Computed values

formula & symmetry & case & theory & result & experimental value \\
\hline
C3H5BrN2O & P21/c & - & r2SCAN+rVV10 & effective hole mass parallel to a 1.3 mₑ; hole effective mass perpendicular to the ab plane 38 mₑ & - \\
Bi2Rh2NbY & Pmn21 & for T = 300 K & r²SCAN & 50% thermal conductivity accumulation frequency at 100 nm grain size 56 cm⁻¹; 90% thermal conductivity accumulation frequency at 100 nm grain size 101 cm⁻¹ & - \\
CeMnI6 & P-31m & - & r2SCAN+U+rVV10 shifted to the HSE06 gap & refractive index perpendicular to the c axis at 589 nm 2.55; refractive index n_c at 589 nm 1.87 & - \\
AlNa3F6 & R3 & - & r2SCAN, of the electrons alone, at long wavelengths & optical anisotropy Δn 0.000; index of refraction 1.347 & AlNa3F6 (P21/c): refractive index = 1.35 (at 5000 nm); AlNa3F6 (cryolite, P21/c): size of the birefringence = 0.001 (single crystal, at 589 nm) \\
K3OCl(010) surface & Pnma & outermost layer KCl, subsurface K, from the bulk band edges & r2SCAN+rVV10 & surface ionization potential 2.52 eV & - \\
HgTiO3 & R3c & - & r2SCANh & magnetic moment 0.00 μB/atom & - \\
NbNi4As2 & P42/mnm & - & r²SCAN & imaginary dielectric function ε_2 (interband only) at 0.5 eV 95; imaginary dielectric function ε_2 (interband only) at 0.75 eV 56; imaginary dielectric function ε_2 (interband only) at 1 eV 38; imaginary dielectric function ε_2 (interband only) at 1.25 eV 25; imaginary dielectric function ε_2 (interband only) at 1.5 eV 22; imaginary dielectric function ε_2 (interband only) at 2 eV 19 & - \\
BiBa2RbO & P4/mmm & - & r2SCAN+rVV10 shifted to the HSE06 gap & RI (long-wavelength limit) 2.91; ε_∞ 8.48; n(589 nm) 3.24; long-wavelength refractive-index anisotropy 0.509; double refraction for 589 nm light 0.138; photon energy hν at the 1 per micron onset of direct absorption 0.77 eV & - \\
Ti2AlN (0001)/Zr3GeO8 (101) stack & - & - & r2SCAN+rVV10 & shortest interfacial contact distance 1.97 Å; interface dipole potential 2.43 eV & - \\
AlGa4In3N8 & R3m & Ge dopant on an In site (site 2 of 3), 1/9 substitution & PET-OMat-S+D3(BJ) (machine-learned potential) & substitution energy E_sub -0.90 eV & - \\
Sn2NbTi3 & P-3m1 & - & r²SCAN & average partial charge on titanium by Bader partitioning 0.97 e; average partial charge on niobium by Bader partitioning -0.16 e; average partial charge on tin by Bader partitioning -1.37 e & - \\
ScLaO3 & P63/mmc & - & r²SCAN & linear pressure coefficient of E_g 7.5 meV/GPa; computed band gap volume deformation potential -1.11 eV; computed derivative of the smallest direct gap with respect to ln V -2.06 eV; hydrostatic bulk modulus 148 GPa & - \\